formula & symmetry & case & functional & remark & result \\
\hline
monoclinic SnTaO$_3$ (tin tantalum oxide) & C2 & Vac$_{Sn}$, at (0, 0.33, 0), Wyckoff 2a & HSE06 & further charges may be stable; From another starting structure this defect rearranged the whole cell, so a lower form exists, its energies are upper limits, and its levels may be wrong & (2+/+) defect level above the top of the valence band 0.06 eV; (2+/+) defect level below the bottom of the conduction band 0.00 eV; (+/0) defect level above the top of the valence band 0.06 eV; (+/0) defect level below the bottom of the conduction band 0.00 eV \\
triclinic AsBaF$_7$ & P$\bar{1}$ & K$_{Ba}$ & r2SCAN with HSE06 band edges & - & (+/0) defect level above the top of the valence band 0.54 eV; (+/0) defect level below the bottom of the conduction band 5.85 eV; (0/-) defect level above the top of the valence band 1.55 eV; (0/-) defect level below the bottom of the conduction band 4.83 eV \\
CaCuN & P42/mmc & Cu vacancy & r2SCAN with HSE06 band edges & - & (0/-) defect level above the top of the valence band 0.08 eV; (0/-) defect level below the bottom of the conduction band 1.31 eV \\
tetragonal Cu$_2$La$_2$O$_2$STe & P4mm & Mg$_{Cu}$ & HSE06 & further charges may be stable & (+/-) defect level above the top of the valence band 2.03 eV; (+/-) defect level below the bottom of the conduction band 0.28 eV \\
monoclinic Zr$_3$Sn$_2$Se$_8$ (zirconium tin selenide) & C2/m & Vac$_{Se}$, 4i site at (0.38, 0, 0.56) & DD-RSH-CAM & further charges may be stable & (2+/+) defect level above the top of the valence band 0.85 eV; (2+/+) defect level below the bottom of the conduction band 0.00 eV; (+/0) defect level above the top of the valence band 0.85 eV; (+/0) defect level below the bottom of the conduction band 0.00 eV \\
rutile germanium dioxide & P4$_2$/mnm & C$_{O}$ & r2SCAN with HSE06 band edges & further charges may be stable & (0/-) defect level above the top of the valence band 2.15 eV; (0/-) defect level below the bottom of the conduction band 1.58 eV \\
beta-tin selenide & - & N$_{Se}$ & r2SCAN+rVV10 with HSE06 band edges & By its imaginary polar vibration the perfect crystal would distort at 0 K, and these numbers are for the undistorted form & (0/-) defect level above the top of the valence band 0.00 eV; (0/-) defect level below the bottom of the conduction band 0.48 eV \\
glassy O$_{62.5}$Al$_{25}$Si$_{12.5}$ & - & As$_{Al}$, average over sites & HSE06 & this method failed its lab check; a learned potential made the glass; HSE06 spreads holes too much in silica & (2+/+) defect level above the top of the valence band 2.36 eV; (2+/+) defect level below the bottom of the conduction band 3.38 eV; (+/0) defect level above the top of the valence band 1.65 eV; (+/0) defect level below the bottom of the conduction band 4.09 eV; (0/-) defect level above the top of the valence band 4.65 eV; (0/-) defect level below the bottom of the conduction band 1.09 eV \\
monoclinic In$_2$Ti$_2$O$_7$ (indium titanium oxide) & C2/m & Ti$_{i}$ & HSE06 & - & (4+/3+) defect level above the top of the valence band 2.64 eV; (4+/3+) defect level below the bottom of the conduction band 2.22 eV; (+/0) defect level above the top of the valence band 4.28 eV; (+/0) defect level below the bottom of the conduction band 0.58 eV \\
orthorhombic Na$_3$AgO$_2$ (sodium silver oxide) & Ibam & Ca$_{Na}$, at (0, 0, 0.25), Wyckoff 4a & HSE06 & - & (+/0) defect level above the top of the valence band 2.08 eV; (+/0) defect level below the bottom of the conduction band 0.20 eV \\
kyanite-type Al$_2$GeO$_5$ & - & H$_{i}$ & r2SCAN with HSE06 band edges & - & (+/-) defect level above the top of the valence band 4.47 eV; (+/-) defect level below the bottom of the conduction band 1.56 eV \\
monoclinic CaZn$_3$O$_4$ (calcium zinc oxide) & Cm & Al$_{Zn}$, at (0.5, 0, 0.49), Wyckoff 2a & HSE06 & - & (+/0) defect level above the top of the valence band 2.98 eV; (+/0) defect level below the bottom of the conduction band 0.04 eV \\